According to r2SCAN, La₅AuIn₄ [P4/mmm] has a magnetic moment of 0.4 μB/formula unit.
According to HSE06+D3(BJ), VSnS3Te [P3m1] (remark: another spin order may be lower) has a magnetic moment of 1.17 μB/formula unit.
According to r2SCAN, Cs₃MnH₅ [I4/mcm] has a magnetic moment of 0.00 μB/formula unit.
According to r2SCAN+rVV10, TaOCl3 [P63/m] has a magnetic moment of 0.00 μB/formula unit.
At the HSE06+D3 level, MgCd₃S₄ [P4̄3m] shows a magnetic moment of 0.00 μB/formula unit.
According to r2SCAN, NaCuPuS₃ [Cmcm] has a magnetic moment of 4.00 μB/formula unit.
According to r2SCAN, FeNiSi2 [R3] (remark: the magnetic order is undecided) has a magnetic moment of 0.00 μB/formula unit.
At the r2SCAN+U level, double perovskite barium nickel tungstate shows a magnetic moment of 0.00 μB/formula unit.
At the r2SCAN level, Ca₃CuGa₂P₃S [R3̄m] shows a magnetic moment of 0.00 μB/formula unit.
According to HSE06, Cs2AgAlF6 [Fm-3m] has a magnetic moment of 0.00 μB/formula unit.
According to r2SCAN, Sr₂MoOS₃ [P1] has a magnetic moment of 0.00 μB/formula unit.
According to r2SCAN, La2Ag2Zn [C2/m] has a magnetic moment of 0.21 μB/formula unit.
At the r2SCAN+U level, AgTiCl₆ [P2₁] shows a magnetic moment of 0.00 μB/formula unit.
At the r2SCAN level, Tl₄Al₂SiTe₂S₅ [P1̄] shows a magnetic moment of 0.00 μB/formula unit.
At the r2SCAN level, Ca₁₄YRuO₄(O₂)₁₄ [I4̄m2] (remark: the magnetic order is undecided) shows a magnetic moment of 3.00 μB/formula unit.
At the LDA level, CaHfCo5Ni5 [Cmm2] (remark: another spin order may be lower) shows a magnetic moment of 8.11 μB/formula unit.
According to r2SCAN+rVV10, VW2Se2S2 [P-1] has a magnetic moment of 0.00 μB/formula unit.
According to r2SCAN+rVV10, SrAuZn [Pnma] has a magnetic moment of 0.00 μB/formula unit.
According to r2SCAN, Sc₃MgSi [Cmcm] has a magnetic moment of 1.70 μB/formula unit.
At the r2SCAN level, TaNb₄C₅ [Immm] shows a magnetic moment of 0.00 μB/formula unit.
At the HSEsol level, CdAu₂SnS₄ [C2/c] shows a magnetic moment of 0.00 μB/formula unit.
According to LDA (VWN), Y2CoNi [P4/mmm] has a magnetic moment of 0.36 μB/formula unit.
At the r2SCAN+rVV10 level, KNbI₃ [C2/m] shows a magnetic moment of 0.00 μB/formula unit.
According to r2SCAN+rVV10, KRaAs [F4̄3m] has a magnetic moment of 0.00 μB/formula unit.
At the r2SCAN level, La₂CoCuI [P6̄m2] shows a magnetic moment of 0.00 μB/formula unit.
According to r2SCAN, Ti₂FeIr₂CuGa₂ [P4̄m2] (remark: other calculations of this phase find no net moment) has a magnetic moment of 1.42 μB/formula unit.
According to r2SCAN, Na₂InNpS₄ [P2/m] has a magnetic moment of 0.00 μB/formula unit.
According to r2SCAN, Ag₂ZnIn₂S₅ [I4̄2d] has a magnetic moment of 0.00 μB/formula unit.
At the PBEsol level, CrSe [F-43m] (remark: another spin order may be lower) shows a magnetic moment of 4.00 μB/formula unit.
According to rev-vdW-DF2, Pb₂BiO₂ [P2₁/m] has a magnetic moment of 0.00 μB/formula unit.
At the r2SCAN+rVV10 level, CsMg₂AuBi₂ [I4/mmm] shows a magnetic moment of 0.00 μB/formula unit.
At the r2SCAN level, Ca5As8 [C2/m] shows a magnetic moment of 0.00 μB/formula unit.